formula & functional & normal traction–separation stiffness [GPa/nm] & interfacial shear stiffness [GPa/nm] & interlayer gap d_gap (nucleus to nucleus) [Å] \\
\hline
bilayer PbSb2Te4 & r2SCAN+rVV10 & 30.5 & 17.5 & 2.941 \\
bilayer Ta2MoS6 & r2SCAN+rVV10 & 79.5 & 20.6 & 3.014 \\